[DFT (r2SCAN)] Li7Rh7B4 (Cmmm): magnetization M = 0.00 Bohr magnetons per atom
[DFT (r2SCAN)] MnRhN (P4/mmm): magnetization M = 0.00 Bohr magnetons per atom
[DFT-PBE] BaSrO2 (P6_3/mmc): magnetization M = 0.00 Bohr magnetons per atom
[DFT (r2SCAN)] LaPd2Al2 (P4/nmm): magnetization M = 0.00 Bohr magnetons per atom
[DFT (r2SCAN)] K2PtTe (Cmcm): magnetization M = 0.00 Bohr magnetons per atom
[r²SCAN+rVV10] V2OF5 (P4cc): magnetization M = 0.12 Bohr magnetons per atom
[DFT (r2SCAN)] RbHSe (P4/nmm): magnetization M = 0.00 Bohr magnetons per atom
[DFT (r2SCAN)] U2Ta6N9 (C2/m): magnetization M = 0.18 Bohr magnetons per atom
[r²SCAN+D3] NaSbTe2 (R-3m): magnetization M = 0.00 Bohr magnetons per atom
[DFT-PBEsol] FeMoSi2 (P2_1): magnetization M = 0.08 Bohr magnetons per atom
[r²SCAN+rVV10] Y2CI (P6_3/mmc): magnetization M = 0.00 Bohr magnetons per atom
[DFT (r2SCAN)] LiNbO3 (I4/m): magnetization M = 0.00 Bohr magnetons per atom